Calculated properties

HSE06 run on PbUO4 (lead uranate) (C2/c) finished: calculated VBM–CBM gap = 3.68 eV
r²SCAN+rVV10 run on radium barium palladium telluride (Ra7BaPd2Te2) (P3m1) finished: formation energy = -0.81 eV per atom
PET-OMAD-S (machine-learned potential) run on MoN (molybdenum mononitride) (P63/mmc), +2.4% (10-10) biaxial strain, out-of-plane dimension fixed finished: lowest ω_opt(Γ) (< 0 if imaginary) = 102.2 cm-1
r²SCAN+rVV10 with HSE06 band edges run on PdGa(100) contact on Lu2Ti2O7(100) (remark: this method failed a lab check: a barrier's change between two metals on one substrate) finished: ΦBn = 1.40 eV, ΦBp = 2.87 eV